{"compound": "CaHo2Te2Se2", "space_group": "P2/m", "method": "HSE06", "remark": "4f levels left out", "calculated band gap E_g [eV]": 1.05}
{"compound": "Y8Si24O", "space_group": "#6", "system": "ISPIN = 1", "method": "r2SCAN", "formation energy [eV atom⁻¹]": -0.42}